Within SevenNet-l3i5 (machine-learned potential), Ag (Im-3m) is found to have a unit cell volume of 36.33 Å³, a number of atoms in the cell of 2 and a volume per atom of 18.17 Å³.